According to r2SCAN+rVV10, RbCu2ThCl8 in P-1 has a m*_DOS (electrons) of 9.8 m_0, a CB effective density of states at 300 K of 7.7e+20 cm^-3, an energy separation to the next conduction band of the same spin of 2.76 eV, a hole effective mass mp* of 13 m_0, a hole DOS effective mass of 11 m_0 and a VB effective density of states at 300 K of 8.8e+20 cm^-3. According to r2SCAN+rVV10, C3H8AgN5O2 in P21 has a m*_DOS (electrons) of 12 m_0, a CB effective density of states at 300 K of 1.1e+21 cm^-3, an energy difference between the first and second conduction bands of 0.00 eV, a hole effective mass mp* of 4.5 m_0, a hole DOS effective mass of 3.5 m_0 and a VB effective density of states at 300 K of 1.7e+20 cm^-3. According to r2SCAN+rVV10, HgAlTeBr in P3m1 has a m*_DOS (electrons) of 1.3 m_0, a CB effective density of states at 300 K of 3.5e+19 cm^-3, an energy difference between the first and second conduction bands of 0.12 eV, a hole effective mass mp* of 1.1 m_0, a hole DOS effective mass of 1.6 m_0 and a VB effective density of states at 300 K of 5.2e+19 cm^-3. According to r2SCAN+U, elpasolite K2NaCrF6 has a m*_DOS (electrons) of 4.1 m_0, a CB effective density of states at 300 K of 2.1e+20 cm^-3, an energy separation to the next conduction band of the same spin of 0.19 eV, a ΔE from CBM to opposite-spin CBM of 0.85 eV, a hole effective mass mp* of 13 m_0 and a hole DOS effective mass of 21 m_0. According to r2SCAN+rVV10, LiMg2InTe4 in I-42m has a m*_DOS (electrons) of 0.70 m_0, a CB effective density of states at 300 K of 1.5e+19 cm^-3, an energy difference between the first and second conduction bands of 0.65 eV, a hole effective mass mp* of 0.85 m_0, a hole DOS effective mass of 1.5 m_0 and a VB effective density of states at 300 K of 4.4e+19 cm^-3. At the r2SCAN+U level, Mg5NiO6 in C2/m shows a m*_DOS (electrons) of 28 m_0, a CB effective density of states at 300 K of 3.8e+21 cm^-3, an energy separation to the next conduction band of the same spin of 0.00 eV, a hole effective mass mp* of 7.3 m_0, a hole DOS effective mass of 17 m_0 and a VB effective density of states at 300 K of 1.8e+21 cm^-3. According to r2SCAN+rVV10, C15H9Cl2NO3 in P-1 has a m*_DOS (electrons) of 2.6 m_0, a CB effective density of states at 300 K of 1e+20 cm^-3, an energy difference between the first and second conduction bands of 0.12 eV, a hole effective mass mp* of 5.9 m_0, a hole DOS effective mass of 5.2 m_0 and a VB effective density of states at 300 K of 3e+20 cm^-3. At the r2SCAN+U level, Mn2O(PO4) in Pnma shows a m*_DOS (electrons) of 4.7 m_0, a CB effective density of states at 300 K of 2.6e+20 cm^-3, an energy separation to the next conduction band of the same spin of 0.01 eV, a hole effective mass mp* of 3.3 m_0, a hole DOS effective mass of 3.2 m_0 and a VB effective density of states at 300 K of 1.4e+20 cm^-3. According to r2SCAN meta-GGA, LiCa2Fe2N3 in C2/c has a m*_DOS (electrons) of 2.6 m_0, a CB effective density of states at 300 K of 1.1e+20 cm^-3, an energy separation to the next conduction band of the same spin of 0.37 eV, a hole effective mass mp* of 1.0 m_0, a hole DOS effective mass of 2.0 m_0 and a VB effective density of states at 300 K of 6.9e+19 cm^-3. At the r2SCAN meta-GGA level, Bi2InO4Br in P4/mmm shows a m*_DOS (electrons) of 0.28 m_0, a CB effective density of states at 300 K of 3.7e+18 cm^-3, an energy difference between the first and second conduction bands of 1.53 eV, a hole effective mass mp* of 0.95 m_0, a hole DOS effective mass of 1.8 m_0 and a VB effective density of states at 300 K of 5.9e+19 cm^-3. At the r2SCAN meta-GGA level, Sr2AgTcO6 in P21/c shows a m*_DOS (electrons) of 1.8 m_0, a CB effective density of states at 300 K of 5.9e+19 cm^-3, an energy difference between the first and second conduction bands of 0.04 eV, a hole effective mass mp* of 0.79 m_0, a hole DOS effective mass of 1.3 m_0 and a VB effective density of states at 300 K of 3.8e+19 cm^-3. According to r2SCAN meta-GGA, Ba5Re3O15F in P63cm has a m*_DOS (electrons) of 11 m_0, a CB effective density of states at 300 K of 8.7e+20 cm^-3, an energy difference between the first and second conduction bands of 0.00 eV, a hole effective mass mp* of 13 m_0, a hole DOS effective mass of 11 m_0 and a VB effective density of states at 300 K of 9.3e+20 cm^-3. At the r2SCAN+rVV10 level, C15H18O5 in P21 shows a m*_DOS (electrons) of 12 m_0, a CB effective density of states at 300 K of 1e+21 cm^-3, an energy difference between the first and second conduction bands of 0.00 eV, a hole effective mass mp* of 22 m_0, a hole DOS effective mass of 17 m_0 and a VB effective density of states at 300 K of 1.8e+21 cm^-3. According to r2SCAN+rVV10, C10H20ClNO3 in Cc has a m*_DOS (electrons) of 23 m_0, a CB effective density of states at 300 K of 2.7e+21 cm^-3, an energy difference between the first and second conduction bands of 0.00 eV, a hole effective mass mp* of 14 m_0, a hole DOS effective mass of 16 m_0 and a VB effective density of states at 300 K of 1.7e+21 cm^-3. At the r2SCAN+U level, TlMnO3 in C2/c shows a m*_DOS (electrons) of 0.44 m_0, a CB effective density of states at 300 K of 7.2e+18 cm^-3, an energy separation to the next conduction band of the same spin of 0.92 eV, a hole effective mass mp* of 1.7 m_0, a hole DOS effective mass of 4.0 m_0 and a VB effective density of states at 300 K of 2e+20 cm^-3. According to r2SCAN+rVV10, Cs3GaAs2 in P21/c has a m*_DOS (electrons) of 0.30 m_0, a CB effective density of states at 300 K of 4e+18 cm^-3, an energy difference between the first and second conduction bands of 0.30 eV, a hole effective mass mp* of 4.1 m_0, a hole DOS effective mass of 3.7 m_0 and a VB effective density of states at 300 K of 1.8e+20 cm^-3. At the r2SCAN+U level, Sr2La2MgMnO8 in P4/mmm shows a m*_DOS (electrons) of 0.96 m_0, a CB effective density of states at 300 K of 2.4e+19 cm^-3, an energy separation to the next conduction band of the same spin of 1.07 eV, a hole effective mass mp* of 1.7 m_0, a hole DOS effective mass of 6.8 m_0 and a VB effective density of states at 300 K of 4.4e+20 cm^-3. At the r2SCAN+rVV10 level, Sr2Cu2ThSe5 in C2/m shows a m*_DOS (electrons) of 0.58 m_0, a CB effective density of states at 300 K of 1.1e+19 cm^-3, an energy difference between the first and second conduction bands of 0.95 eV, a hole effective mass mp* of 1.2 m_0, a hole DOS effective mass of 1.7 m_0 and a VB effective density of states at 300 K of 5.8e+19 cm^-3. According to r2SCAN+rVV10, Rb2NaEuCl6 in Fm-3m has a m*_DOS (electrons) of 3.3 m_0, a CB effective density of states at 300 K of 1.5e+20 cm^-3, a ΔE from CBM to opposite-spin CBM of 4.01 eV, a hole effective mass mp* of 4.1 m_0, a hole DOS effective mass of 5.7 m_0 and a VB effective density of states at 300 K of 3.4e+20 cm^-3. At the r2SCAN+rVV10 level, C11H12Cl2N6O in P-1 shows a m*_DOS (electrons) of 5.5 m_0, a CB effective density of states at 300 K of 3.2e+20 cm^-3, an energy difference between the first and second conduction bands of 0.11 eV, a hole effective mass mp* of 13 m_0, a hole DOS effective mass of 14 m_0 and a VB effective density of states at 300 K of 1.3e+21 cm^-3. According to r2SCAN meta-GGA, Na2Pb3ZrS6 in C2/m has a m*_DOS (electrons) of 0.98 m_0, a CB effective density of states at 300 K of 2.4e+19 cm^-3, an energy difference between the first and second conduction bands of 0.20 eV, a hole effective mass mp* of 0.37 m_0, a hole DOS effective mass of 0.39 m_0 and a VB effective density of states at 300 K of 6e+18 cm^-3. At the r2SCAN+rVV10 level, C6H5IO in P212121 shows a m*_DOS (electrons) of 6.8 m_0, a CB effective density of states at 300 K of 4.5e+20 cm^-3, an energy difference between the first and second conduction bands of 0.00 eV, a hole effective mass mp* of 4.1 m_0, a hole DOS effective mass of 7.0 m_0 and a VB effective density of states at 300 K of 4.6e+20 cm^-3. At the r2SCAN meta-GGA level, CsXeF7 in P213 shows a m*_DOS (electrons) of 26 m_0, a CB effective density of states at 300 K of 3.4e+21 cm^-3, an energy difference between the first and second conduction bands of 0.00 eV, a hole effective mass mp* of 20 m_0, a hole DOS effective mass of 30 m_0 and a VB effective density of states at 300 K of 4e+21 cm^-3. According to r2SCAN meta-GGA, Ca2InAlO5 in Cmc21 has a m*_DOS (electrons) of 0.38 m_0, a CB effective density of states at 300 K of 6e+18 cm^-3, an energy difference between the first and second conduction bands of 1.18 eV, a hole effective mass mp* of 3.6 m_0, a hole DOS effective mass of 6.6 m_0 and a VB effective density of states at 300 K of 4.2e+20 cm^-3.